{"compound": "rhombohedral AlInO3", "space_group": "R3c", "method": "SevenNet-l3i5+D3(BJ) (machine-learned potential)", "conventional cell volume (hexagonal axes) [Å³]": 310.0, "number of formula units Z": 6}
{"compound": "orthorhombic AuCu2SbS4", "space_group": "Fmm2", "method": "r2SCAN", "conventional cell volume [Å³]": 660.4, "number of atoms in the cell": 32, "volume per atom [Å³]": 20.64}
{"compound": "hexagonal Ni2SnSb", "space_group": "P-6m2", "method": "BLYP", "conventional cell volume (Z = 1) [Å³]": 74.95, "volume per atom [Å³]": 18.74}
{"compound": "rhombohedral La2PbZrO6", "space_group": "R32", "method": "PBEsol", "conventional cell volume (hexagonal axes) [Å³]": 510.2, "number of atoms in the cell": 30}
{"compound": "tetragonal CsRb3Te2", "space_group": "P-4m2", "method": "r2SCAN+rVV10", "conventional cell volume [Å³]": 316.0, "number of formula units Z": 1}
{"compound": "rhombohedral Sc4IrCoAu2", "space_group": "R-3m", "method": "PBEsol", "conventional cell volume (hexagonal axes) [Å³]": 412.9, "number of formula units Z": 3}
{"compound": "cubic Cu4I3Br", "space_group": "P-43m", "method": "GFN1-xTB (tight binding)", "conventional cell volume [Å³]": 227.6, "number of atoms in the cell": 8}
{"compound": "orthorhombic TiMoSi4", "space_group": "Amm2", "method": "PBEsol", "conventional cell volume [Å³]": 166.2, "number of atoms in the cell": 12}
{"compound": "Pb4Sn4S2Te5Se", "space_group": "P2/m", "method": "vdW-DF3-opt1", "conventional cell volume [Å³]": 480.9, "number of formula units Z": 1}
{"compound": "monoclinic TlIn5Se7", "space_group": "P21/m", "method": "r2SCAN+rVV10", "conventional cell volume (Z = 2) [Å³]": 676.0}
{"compound": "YCuZnAs2", "space_group": "P3m1", "method": "r2SCAN+rVV10", "conventional cell volume [Å³]": 96.20, "number of atoms in the cell": 5}
{"compound": "monoclinic Zn3Te2Se", "space_group": "Cc", "method": "r2SCAN+rVV10", "conventional cell volume (24 atoms) [Å³]": 626.9}
{"compound": "tetragonal Y2AuPt3", "space_group": "P4mm", "method": "HSE12", "conventional cell volume (Z = 1) [Å³]": 117.6, "volume per atom [Å³]": 19.60}
{"compound": "rhombohedral SbGaPAs", "space_group": "R3m", "method": "PET-MAD-S 1.6 (machine-learned potential)", "conventional cell volume (hexagonal axes, Z = 3) [Å³]": 338.1, "volume per atom [Å³]": 28.18}
{"compound": "tetragonal InMnOSe", "space_group": "P4/nmm", "method": "BEEF-vdW", "conventional cell volume [Å³]": 175.5, "number of formula units Z": 2}
{"compound": "monoclinic SnSi3O8", "space_group": "C2/m", "method": "rigid-ion Morse (force field)", "conventional cell volume [Å³]": 220.1, "number of formula units Z": 2}
{"compound": "InAlTe3", "space_group": "C2/m", "method": "vdW-DF3-opt2", "conventional cell volume (Z = 4) [Å³]": 676.2}
{"compound": "monoclinic CsVTe2", "space_group": "C2/c", "method": "r2SCAN+rVV10", "conventional cell volume [Å³]": 628.0, "number of atoms in the cell": 16}
{"compound": "TaNb", "space_group": "P4/mmm", "method": "PBE", "conventional cell volume [Å³]": 36.40, "number of formula units Z": 1}
{"compound": "monoclinic HoTiO3Cl", "space_group": "C2/m", "method": "r2SCAN+rVV10", "conventional cell volume (24 atoms) [Å³]": 348.7, "volume per atom [Å³]": 14.53}
{"compound": "trigonal Mg3Sb2", "space_group": "P-3m1", "method": "MACE-MPA-0 (machine-learned potential)", "conventional cell volume (Z = 1) [Å³]": 134.8, "volume per atom [Å³]": 26.96}
{"compound": "2H-WTe2", "space_group": "P63/mmc", "method": "rev-vdW-DF2", "conventional cell volume [Å³]": 154.5, "number of atoms in the cell": 6}
{"compound": "tetragonal CdGeS2", "space_group": "I4/mcm", "method": "optB88-vdW", "conventional cell volume (16 atoms) [Å³]": 422.1}
{"compound": "hexagonal HfSi2", "space_group": "P6222", "method": "PET-MAD-S 1.6 (machine-learned potential)", "conventional cell volume (Z = 3) [Å³]": 144.7}
{"compound": "antiperovskite Ca3AuN", "method": "r2SCAN", "conventional cell volume [Å³]": 111.0, "number of formula units Z": 1, "volume per atom [Å³]": 22.20}
{"compound": "monoclinic Fe2Pt3Ni2", "space_group": "Cm", "method": "PBEsol", "conventional cell volume (14 atoms) [Å³]": 180.5}
{"compound": "cubic K3BaNb4O12", "space_group": "Im-3m", "method": "r2SCAN+rVV10", "conventional cell volume [Å³]": 517.6, "number of atoms in the cell": 40}
{"compound": "Heusler LiPd2Ge", "space_group": "Fm-3m", "method": "PBE", "conventional cell volume (Z = 4) [Å³]": 228.1, "volume per atom [Å³]": 14.26}
{"compound": "rhombohedral Cs5CuBi2", "space_group": "R-3m", "method": "r2SCAN", "conventional cell volume (hexagonal axes, Z = 3) [Å³]": 1125}
{"compound": "cubic MgZnGa4N4F4", "space_group": "F-43m", "method": "PBE", "conventional cell volume [Å³]": 691.2, "number of formula units Z": 4}
{"compound": "orthorhombic Sc2Fe3Si3", "space_group": "Cmcm", "method": "r2SCAN", "conventional cell volume [Å³]": 459.5, "number of formula units Z": 4}
{"compound": "monoclinic Hf5N2", "space_group": "C2/c", "method": "r2SCAN+rVV10", "conventional cell volume [Å³]": 457.2, "number of formula units Z": 4}